First-principles data

| Formula | Symmetry | Theory | Result |
|---|---|---|---|
| Ti8Ni2CuAg | #139 | HSE06 | unit cell volume (24 atoms) 368.2 Å³ |
| tin(II) selenide (SnSe) | #62 | vdW-DF-cx | unit cell volume 208.2 Å³; number of atoms in the cell 8 |
| BaAu2Bi2 | P21/m | r²SCAN | unit cell volume 289.5 Å³; number of atoms in the cell 10 |
| TiNbMoAl | F-43m | r²SCAN | unit cell volume (Z = 4) 261.6 Å³ |